First-principles data

triclinic Cu$_{3}$(SeO$_{3}$)$_{2}$Cl$_{2}$ [P$\bar{1}$]
functional: r2SCAN+U
n(Cu 3d) per atom summed over filled states: 9.2
mean energy of the filled copper 3d states measured from the valence band edge: -3.49 eV
n(Se 4p) per atom summed over filled states: 2.1
mean energy of the filled selenium 4p states measured from the valence band edge: -5.22 eV
n(Cl 3p) per atom summed over filled states: 5.6
mean energy of the filled chlorine 3p states measured from the valence band edge: -1.48 eV

Ti5Mn4Ru [P4/mmm]
functional: r2SCAN
atomic volume: 14 A^3/atom

monoclinic HfO$_{2}$ [P2$_{1}$/c], Sn$_\text{Hf}$–C$_\text{O}$ pair
functional: PBE0
remark: the host may rearrange around C_O–Sn_Hf(+6); C_O–Sn_Hf(+6) may not be converged
(6+/4+) CTL above the VBM: 1.87 eV

orthorhombic CaIrZnGa [Amm2]
functional: r2SCAN
Ir–Ga nearest-neighbor distance: 2.51 Å
Ir–Zn nearest-neighbor distance: 2.56 Å
Ca–Ir nearest-neighbor distance: 2.88 Å

tetragonal ordered ZrIn$_{0.5}$Al$_{0.5}$ [P4/mmm], +0.5% biaxial strain in the (100) plane
functional: LDA
lowest q = 0 optical phonon frequency ν$_{opt}$ (minus sign if imaginary): 102.6 cm-1

tetragonal NbVGa$_{2}$ [P4/mmm]
functional: r2SCAN
ε′(633 nm): -7.2
imaginary part of the dielectric function at 633 nm: 20

orthorhombic PrLuSe$_{3}$ [Cmcm]
functional: r2SCAN+rVV10
energy offset between the first and second valence bands: 0.21 eV

orthorhombic Na$_{3}$PdH$_{4}$ [Pmn2$_{1}$]
functional: r2SCAN
Pd–H nearest-neighbor distance: 1.66 Å
Na–H nearest-neighbor distance: 2.30 Å

monoclinic ZrTe$_{2}$Br$_{2}$ [C2/m]
functional: r2SCAN+rVV10
hole DOS effective mass: 2.8 m_0
effective valence band density of states (300 K): 1.2e+20 cm^-3
energy offset between the first and second valence bands: 0.59 eV

monoclinic Ba$_{2}$ZnAsN (100) [P2$_{1}$/m], terminated by BaN over Ba, from the bulk band edges
functional: HSE06
conduction band minimum below the vacuum level: 0.9 eV

GaF3 (10-14)/BaSnF6 (01-12) heterostructure
functional: r2SCAN+rVV10 with HSE06 band edges
valence band offset ΔE$_{v}$ (positive if lower in BaSnF$_{6}$): -0.479 eV
conduction band offset ΔE$_{c}$ (positive if lower in BaSnF$_{6}$): -0.468 eV

orthorhombic EuPdSn [Pnma]
functional: r2SCAN
remark: metallic, and in good metals electrons carry most of the heat
B/G ratio: 2.83
longitudinal elastic wave velocity (v$_{l}$): 3.50 km s⁻¹
speed of sound (transverse waves): 1.71 km s⁻¹
Debye sound velocity v$_{D}$: 1.92 km s⁻¹
Debye temperature: 199 K
theoretical minimum κ$_{L}$: 0.47 W m⁻¹ K⁻¹